Computed values

Task: estimate the r2SCAN+U fit to orders, Monte Carlo result for NiTeO4 (P21/c) (transition: Néel).
Answer: T_N from exchange constants fitted to spin-configuration energies 48 K